DFT results

We ran r2SCAN+U on magnesium manganese vanadium oxide (Mg30MnVO32) (No. 123) and found that its principal EFG component V_zz at the Mn site is -1.32 ×10²¹ V/m², its electric field gradient asymmetry η at the manganese nucleus is 0.00, its abs(C_Q) for Mn is 10.5 MHz, its highest-frequency Mn NQR line is 3.16 MHz, its principal EFG component V_zz at the V site is -1.53 ×10²¹ V/m² and its electric field gradient asymmetry η at the vanadium nucleus is 0.00.

When a (0001)-oriented surface of intermetallic Ca2Pd6Sn (No. 164) (17.9 Å slab) is calculated with r2SCAN+D3(BJ)+SOC, the work function φ is 4.51 eV.

When Mo vacancy in Ag6Mo10O33 (P-1) (site 2i at 0.18 -0.0 0.68, in equilibrium with the phases into which the crystal would decompose) is calculated with r2SCAN with HSE06 band edges (remark: further charges may be stable), the energy of formation for net charge -6 with the electron chemical potential at the VBM is 17.11 eV.

When intermetallic Ni3Cu2Pt (No. 12) is calculated with r²SCAN, the E_form is -0.01 eV/atom.

We ran r²SCAN on K2NHS2O6 (No. 15) and found that its E_form is -1.52 eV/atom.

We ran r²SCAN on alpha-TeO2 (No. 92) and found that its number of electrons in occupied 5s states per Te atom is 1.4, its mean energy of the filled tellurium 5s states measured from the valence band edge is -8.04 eV, its number of electrons in occupied 5p states per Te atom is 1.8, its mean energy of the filled tellurium 5p states measured from the valence band edge is -4.44 eV, its number of electrons in occupied 2p states per O atom is 5.0 and its mean energy of the filled oxygen 2p states measured from the valence band edge is -2.83 eV.

We ran r2SCAN with HSE06 band edges on N on O's site in CaMg(AsO4)F (C2/c) (site 8f at 0.11 0.22 0.62) and found that its number of unpaired spins in charge state +1 is 2, its number of unpaired spins in charge state 0 is 1 and its number of unpaired spins in charge state -1 is 0.00.

We ran r²SCAN on zirconium iron phosphide (ZrFe4P12) (No. 204) and found that its color coordinate L* is 73, its color coordinate a* is 0.00, its b* coordinate in CIELAB colour space is -1 and its C* is 1.

When intermetallic SrAu2ZnAl (No. 119) is calculated with r²SCAN, the abs(C_Q) for Zn is 3.81 MHz, the highest-frequency Zn NQR line is 1.14 MHz, the principal EFG component V_zz at the Al site is -1.05 ×10²¹ V/m², the electric field gradient asymmetry η at the aluminum nucleus is 0.00, the abs(C_Q) for Al is 3.74 MHz and the highest-frequency Al NQR line is 1.12 MHz.

When intermetallic PdCu6Al7 (No. 10) is calculated with r²SCAN, the mean density of states in a window of roughly ±0.4 eV centred on E_F is 0.206 states/eV per atom.

When a (010)-oriented surface of barium fluoride (Ba2F5) (No. 72) (outermost layer a half-occupied layer of F, subsurface F and Ba) is calculated with r²SCAN, the mean tensile surface stress (τ_11 + τ_22)/2 is 0.2 N/m.

We ran r²SCAN on intermetallic Y3ZrNi8 (No. 160) and found that its density of states at the Fermi level is 0.54 per eV per atom.